r²SCAN+rVV10 with HSE06 band edges predicts that F on the S site (FS) in In₂ZnSe₂S₂ in P1 (site 1a at 0.62 0.09 0.75) (remark: further charges may be stable) has an ε(+/−) − E_v of 1.50 eV and an E_c − ε(+/−) of 0.68 eV. HSE06 with r²SCAN's spin-orbit shift gives ZrNI on ZrNBr a theoretical band gap E_g of the bottom layer of 2.58 eV and a theoretical band gap E_g of the top layer of 1.17 eV. r2SCAN gives Sc₅La₃O₁₂ in Ia3̄d (at 300 K) a phonon frequency below which 50% of the heat is carried of 45 1/cm and a phonon frequency below which 90% of the heat is carried of 118 1/cm. PBEsol predicts that the (100) surface plane of AuTaHf in P4/nmm (5.1 Å film) has a vacuum work function of 3.87 eV. PBEsol predicts that Ba2MgZnN in P4/mmm has a cell volume per atom of 26.5 A^3/atom. r2SCAN predicts that LiRa4Sb3O12 in Im-3m has a cell volume per atom of 14.7 A^3/atom. r²SCAN+rVV10 gives FePd2O6 in P-31m a root-mean-square displacement of iron along the c axis at 298 K of 0.121 Å, a √⟨u_⊥c²⟩ of Fe at 298 K of 0.062 Å, a root-mean-square displacement of palladium along the c axis at 298 K of 0.105 Å, a √⟨u_⊥c²⟩ of Pd at 298 K of 0.054 Å, a root-mean-square displacement of oxygen along the c axis at 298 K of 0.111 Å and a √⟨u_⊥c²⟩ of O at 298 K of 0.077 Å. r²SCAN+SOC gives conduction electrons in ZnBa₂As₂ in Ibam (remark: The undoped crystal's own electrons and holes change the coefficient by 10 μV/K or more up to 10¹⁹ per cm³ at 900 K, and the second set's often at heavier doping and lower temperature too. Those values hang on the gap, and on giving electrons and holes the same relaxation time. r2SCAN usually makes a gap too narrow. HSE06 gives these bands a gap of 1.11 eV) a thermoelectric power (TEP) at 600 K with doping of 1e+18 per cubic centimetre of -566 μV K⁻¹, a thermoelectric power (TEP) at 600 K with doping of 1e+19 per cubic centimetre of -373 μV K⁻¹, a thermoelectric power (TEP) at 600 K with doping of 1e+20 per cubic centimetre of -206 μV K⁻¹ and a thermoelectric power (TEP) at 600 K with doping of 1e+21 per cubic centimetre of -107 μV K⁻¹. SevenNet-l3i5 (machine-learned potential) gives Fe5MnSi2 in P-4m2 a cell volume per atom of 10.9 A^3/atom. r2SCAN predicts that the Tb/GaAs(100) contact has an interfacial energy per unit area (γ_int) of -3.97 J/m². HSE06+SOC gives holes in the valence band of V₄Bi₆CaO₂₀ in P1̄ a thermoelectric power (TEP) at 900 K with doping of 1e+18 per cubic centimetre of 740 μV K⁻¹, a thermoelectric power (TEP) at 900 K with doping of 1e+19 per cubic centimetre of 542 μV K⁻¹, a thermoelectric power (TEP) at 900 K with doping of 1e+20 per cubic centimetre of 343 μV K⁻¹ and a thermoelectric power (TEP) at 900 K with doping of 1e+21 per cubic centimetre of 141 μV K⁻¹. HSE12s+SOC predicts that RuPd3Ir2Si3 in Cm has a DOS within ~0.4 eV of E_F of 0.464 states/eV per atom. r2SCAN gives the (0001) surface plane of Sn₄Ba₃Ge₂ in P3̄m1 a γ_surf of 0.71 J/m². r²SCAN+rVV10 gives C₁₄H₁₈Cl₂N₆O₆Pd in P1̄ a bulk/shear modulus ratio of 2.54, a longitudinal elastic wave velocity (v_l) of 3.27 km/s, a transverse acoustic velocity of 1.66 km/s, a v_m of 1.86 km/s, a Debye temperature T_D of 256 K and a κ_L,min of 0.78 W m⁻¹ K⁻¹. r2SCAN gives tau7-Al₃Fe₂Si₃ (at 600 K) a phonon frequency below which 50% of the heat is carried of 54 1/cm and a phonon frequency below which 90% of the heat is carried of 206 1/cm. r2SCAN predicts that the (101̄7) surface plane of Ga₂TeSe in R3m (remark: may be polar) has a γ_surf of 0.40 J/m².